## hexagonal Cu1 Ti1 [#194]
PBEsol results
conventional cell volume (4 atoms): 55.07 Å³
volume per atom: 13.77 Å³

## monoclinic Be2 Br3 Cl1 [#8]
PET-OMAD-S+D3(BJ) (machine-learned potential) results
conventional cell volume: 283.6 Å³
number of formula units Z: 2
volume per atom: 23.63 Å³

## InAlPSb [P3m1]
SCAN+rVV10 results
conventional cell volume: 107.2 Å³
number of formula units Z: 1

## tetragonal Al1 Cu1 [#123]
PBE+D3(BJ) results
conventional cell volume (2 atoms): 25.83 Å³

## orthorhombic Ba2 La2 Se5 [#62]
r²SCAN results
conventional cell volume: 1234 Å³
number of atoms in the cell: 36

## cubic Ni1 Te2 [#205]
PBEsol results
conventional cell volume (Z = 4): 251.4 Å³
volume per atom: 20.95 Å³

## cubic Cd1 Cu4 Er1 [#216]
r²SCAN results
conventional cell volume (Z = 4): 359.0 Å³

## tetragonal Ag1 Ir8 [#139]
PBEsol results
conventional cell volume (18 atoms): 258.1 Å³

## ZrCu [Pm-3m]
r²SCAN results
conventional cell volume (2 atoms): 34.72 Å³
volume per atom: 17.36 Å³

## Hg2Bi [P6/mmm]
PBE results
conventional cell volume (Z = 1): 84.07 Å³

## trigonal Al3 Pt2 V1 [#164]
r²SCAN results
conventional cell volume (Z = 13): 1210 Å³

## monoclinic I3 Pt1 [#15]
r²SCAN results
conventional cell volume: 1126 Å³
number of formula units Z: 8

## orthorhombic B6 Ir1 Os2 [#59]
r²SCAN results
conventional cell volume (Z = 2): 166.3 Å³

## δ′-Ti<sub>2</sub>N
PET-OMAD-S (machine-learned potential) results
conventional cell volume (Z = 4): 147.9 Å³

## AuGe [P63/mmc]
r²SCAN results
conventional cell volume (Z = 2): 78.56 Å³
volume per atom: 19.64 Å³

## monoclinic Li1 S4 Ti2 [#12]
r²SCAN results
conventional cell volume (14 atoms): 252.3 Å³

## chalcopyrite CuGaS<sub>2</sub>
PBEsol results
conventional cell volume: 292.5 Å³
number of atoms in the cell: 16

## In [I41/amd]
vdW-DF-cx results
conventional cell volume (4 atoms): 110.1 Å³

## monoclinic Au3 Pd1 Sb1 [#10]
PET-OMat-S (machine-learned potential) results
conventional cell volume: 201.2 Å³
number of formula units Z: 2
volume per atom: 20.12 Å³

## monoclinic Bi1 O2 Tl1 [#6]
HSE06 results
conventional cell volume (Z = 3): 266.4 Å³

## tetragonal Ba2 Cu1 Zn1 [#123]
LDA results
conventional cell volume: 115.8 Å³
number of atoms in the cell: 4

## tetragonal Nb1 Sb2 Sc2 [#129]
r2SCAN+rVV10 results
conventional cell volume: 227.4 Å³
number of formula units Z: 2

## orthorhombic Co1 Fe2 Ni1 [#25]
SevenNet-0 (machine-learned potential) results
conventional cell volume (Z = 3): 136.2 Å³

## monoclinic Hf1 Mn1 Nb2 O8 [#3]
PBE+U results
conventional cell volume (12 atoms): 147.5 Å³
volume per atom: 12.29 Å³

## monoclinic Be1 O6 Si1 Tm2 [#14]
PBE results
conventional cell volume (Z = 2): 188.6 Å³

## tetragonal Al2 Mg1 Na2 O12 P2 Si1 [#142]
r²SCAN results
conventional cell volume (160 atoms): 1541 Å³

## orthorhombic Ga3 Pd1 Sc3 [#63]
r²SCAN results
conventional cell volume (Z = 4): 525.8 Å³

## cubic Al3 Rh1 [#223]
PBEsol results
conventional cell volume (Z = 2): 115.5 Å³

## tetragonal Ga3 La1 Ni1 [#119]
r²SCAN results
conventional cell volume (10 atoms): 186.0 Å³

## Pd3PtSi4 [Pm]
HISS results
conventional cell volume: 116.4 Å³
number of atoms in the cell: 8

## Cs2Rb2KCuBi2 [R-3m]
HSE06 results
conventional cell volume (hexagonal axes, Z = 3): 1052 Å³

## tetragonal C1 Ge2 Pb2 Sn1 [#119]
SevenNet-0 (machine-learned potential) results
remark: doubtful: it relaxed to a cell whose proportions differ from the given one's by over 8%
conventional cell volume (Z = 2): 325.0 Å³
volume per atom: 27.08 Å³